DFT results

With DFT-r2SCAN, we obtain for Y₃Sc₂Ag₃ in Immm, #71 an avg. Bader vol. (Y) of 18.4 Å³, an avg. Bader vol. (Sc) of 18.3 Å³ and an avg. Bader vol. (Ag) of 32.1 Å³. With DFT-r2SCAN, we obtain for Mg10Ag3Ga3 in P-62m an avg. Bader vol. (Mg) of 7.8 Å³, an avg. Bader vol. (Ag) of 40.2 Å³ and an avg. Bader vol. (Ga) of 39.5 Å³. With r2SCAN+rVV10, we obtain for Y₄P₃ in R3̄m, #166 an avg. Bader vol. (Y) of 20.5 Å³ and an avg. Bader vol. (P) of 30.9 Å³. With DFT-r2SCAN, we obtain for Gd₃NiPdAgIn₃ in P6̄, #174 an avg. Bader vol. (Gd) of 18.6 Å³, an avg. Bader vol. (Ni) of 17.7 Å³, an avg. Bader vol. (Pd) of 25.6 Å³, an avg. Bader vol. (Ag) of 26.3 Å³ and an avg. Bader vol. (In) of 24.4 Å³. Calculations on antiperovskite La₃InC with DFT-r2SCAN yield an avg. Bader vol. (La) of 25.9 Å³, an avg. Bader vol. (In) of 48.9 Å³ and an avg. Bader vol. (C) of 18.4 Å³. With DFT-r2SCAN, we obtain for Ba₂Pt₄InAs₃ in P4̄m2, #115 an avg. Bader vol. (Ba) of 23.9 Å³, an avg. Bader vol. (Pt) of 23.5 Å³, an avg. Bader vol. (In) of 18.3 Å³ and an avg. Bader vol. (As) of 19.2 Å³. With DFT-r2SCAN, we obtain for Ti₅TaAl₄ in P4/mmm, #123 an avg. Bader vol. (Ti) of 12.8 Å³, an avg. Bader vol. (Ta) of 23.1 Å³ and an avg. Bader vol. (Al) of 19.5 Å³. With DFT-r2SCAN, we obtain for YScCo₂Al in Imm2, #44 an avg. Bader vol. (Y) of 15.4 Å³, an avg. Bader vol. (Sc) of 12.1 Å³, an avg. Bader vol. (Co) of 22.1 Å³ and an avg. Bader vol. (Al) of 15.2 Å³. Calculations on TiFe6Si5 in Immm with DFT-r2SCAN yield an avg. Bader vol. (Ti) of 8.1 Å³, an avg. Bader vol. (Fe) of 11.1 Å³ and an avg. Bader vol. (Si) of 10.3 Å³. Calculations on PdVS2 in R-3m with DFT-r2SCAN yield an avg. Bader vol. (Pd) of 20.1 Å³, an avg. Bader vol. (V) of 8.6 Å³ and an avg. Bader vol. (S) of 18.5 Å³. Calculations on Sr₂Au₄Ge₃As in P4̄m2, #115 with DFT-r2SCAN yield an avg. Bader vol. (Sr) of 18.9 Å³, an avg. Bader vol. (Au) of 25.1 Å³, an avg. Bader vol. (Ge) of 19.1 Å³ and an avg. Bader vol. (As) of 21.5 Å³. With DFT-r2SCAN, we obtain for Cu₁₄InGa in P4/mmm, #123 an avg. Bader vol. (Cu) of 11.9 Å³, an avg. Bader vol. (In) of 15.2 Å³ and an avg. Bader vol. (Ga) of 13.2 Å³. With DFT-r2SCAN, we obtain for La₂Ni₂Sn₃ in Cmcm, #63 an avg. Bader vol. (La) of 23.0 Å³, an avg. Bader vol. (Ni) of 16.6 Å³ and an avg. Bader vol. (Sn) of 28.3 Å³. With DFT-r2SCAN, we obtain for Ti₂Al in P6₃/mmc, #194 an avg. Bader vol. (Ti) of 13.7 Å³ and an avg. Bader vol. (Al) of 22.0 Å³. Calculations on Hf₂Rh₂Ag in P4/mbm, #127 with DFT-r2SCAN yield an avg. Bader vol. (Hf) of 13.5 Å³, an avg. Bader vol. (Rh) of 20.9 Å³ and an avg. Bader vol. (Ag) of 20.3 Å³. Calculations on Y₂In₃ in Cmce, #64 with DFT-r2SCAN yield an avg. Bader vol. (Y) of 19.4 Å³ and an avg. Bader vol. (In) of 31.9 Å³.